[r2SCAN+U] Sr2MnTiO5 [Ima2]: formation energy per atom = -3.02 eV per atom
[DFT-r2SCAN] CuAl3 [P42/n]: formation energy per atom = -0.09 eV per atom
[DFT-r2SCAN] Ti12Al3Ge [Pmmm]: formation energy per atom = -0.28 eV per atom
[DFT-r2SCAN] Mg5Au2Ga5 [C2/m]: formation energy per atom = -0.25 eV per atom
[r2SCAN+D4] TmYO2Cl2 [P3m1]: formation energy per atom = -3.53 eV per atom
[r2SCAN+rVV10] AgSbCl6 [C2/m]: formation energy per atom = -0.87 eV per atom
[DFT-r2SCAN] Li2USe3 [C2/m]: formation energy per atom = -1.53 eV per atom
[optB88-vdW] K2SrCdCl6 [Fm-3m]: formation energy per atom = -2.06 eV per atom
[DFT-r2SCAN] Fe6RhPt [P4/mmm]: formation energy per atom = -0.17 eV per atom
[r2SCAN+rVV10] Sn5GeTe7 [C2/m]: formation energy per atom = -0.20 eV per atom
[r2SCAN+rVV10] VN3S2Cl2 [P-1]: formation energy per atom = -0.40 eV per atom
[SCAN] Sr2AlBiO6 [I4/m] (remark: doubtful: it includes the strain energy of another functional's geometry): formation energy per atom = -2.51 eV per atom
[r2SCAN+rVV10] PdTeSe4 [C2/m]: formation energy per atom = -0.10 eV per atom
[DFT-r2SCAN] KTlSn [C2/m]: formation energy per atom = -0.25 eV per atom
[DFT-PBEsol] Ca2AgGa [Fm-3m]: formation energy per atom = -0.36 eV per atom
[DFT-r2SCAN] KBaNpO4 [I4mm]: formation energy per atom = -3.01 eV per atom
[DFT-r2SCAN] LaLu2Si6N11 [P4bm]: formation energy per atom = -1.48 eV per atom
[DFT-r2SCAN] Fe5NiPt4 [Pmmm]: formation energy per atom = -0.29 eV per atom
[DFT-r2SCAN] TiWAs4 [Cm]: formation energy per atom = -0.43 eV per atom
[TPSS] Sr4Ti4O11 [Amm2] (remark: doubtful: it includes the strain energy of another functional's geometry): formation energy per atom = -3.09 eV per atom
[r2SCAN+rVV10] orthorhombic barium metagermanate: formation energy per atom = -2.54 eV per atom
[DFT-r2SCAN] LiVOsGe [F-43m]: formation energy per atom = -0.40 eV per atom
[PET-OMat-S (machine-learned potential)] CoNi3Ag4 [R3m]: formation energy per atom = 0.28 eV per atom
[MS2] CeSi (cerium monosilicide) [Pnma]: formation energy per atom = -0.64 eV per atom
[DFT-r2SCAN] NbVAg8 [Cmmm]: formation energy per atom = 0.17 eV per atom
[SevenNet-l3i5 (machine-learned potential)] Ag2ZnPbTe4 [I-42m]: formation energy per atom = -0.19 eV per atom
[DFT-r2SCAN] Pt2ZnGa2 [P-3m1]: formation energy per atom = -0.63 eV per atom
[DFT-HSE06] ScVFe2 [P4/mmm] (remark: doubtful: it includes the strain energy of another functional's geometry): formation energy per atom = 0.32 eV per atom
[DFT-r2SCAN] KNpO4 [P21/c]: formation energy per atom = -2.61 eV per atom
[DFT-r2SCAN] Sr2GdCu2GaO7 [Ima2]: formation energy per atom = -2.34 eV per atom
[r2SCAN+U] Na3V(CO3)(PO4) [P21/m]: formation energy per atom = -2.26 eV per atom
[DFT (LDA)] TiVC [Cmmm] (remark: doubtful: it includes the strain energy of another functional's geometry): formation energy per atom = -0.60 eV per atom